Calculated properties

| compound | symmetry | case | functional | longitudinal modulus M passed to AMSET [GPa] |
|---|---|---|---|---|
| BiZnO$_{3}$ | R3, no. 146 | - | strained cells' stresses (r2SCAN) | 176 |
| Sc$_{4}$C$_{3}$ | I$\bar{4}$3d, no. 220 | - | strained cells' stresses (r2SCAN) | 212 |
| BiInSi$_{2}$Te$_{6}$ | R3, no. 146 | temperature: 900, bands: hse06, carriers: electrons, doping: 19 | strained cells' stresses (r2SCAN+rVV10) | 44 |
| ordered SnSe$_{0.5}$S$_{0.5}$ | Pmc2$_{1}$, no. 26 | temperature: 600, bands: hse06, carriers: electrons, doping: 19 | strained cells' stresses (r2SCAN+rVV10) | 59 |
| SnSiO3 | R-3 | - | strained cells' stresses (r2SCAN+rVV10) | 115 |
| Ag$_{3}$InGa$_{2}$Se$_{6}$ | I$\bar{4}$, no. 82 | - | strained cells' stresses (r2SCAN+rVV10) | 75 |
| ordered Mg$_{0.75}$Cd$_{0.25}$S | P$\bar{4}$3m, no. 215 | - | strained cells' stresses (r2SCAN) | 88 |
| Cu$_{3}$Au$_{3}$Nb$_{2}$Se$_{8}$ | R3m, no. 160 | temperature: 600, bands: hse06, carriers: holes, doping: 19 | strained cells' stresses (r2SCAN) | 61 |